{"compound": "K2ZnSb(SH)S3", "space_group": "P-1", "method": "r2SCAN with HSE06 band edges", "n type limit below conduction band [eV]": 1.38}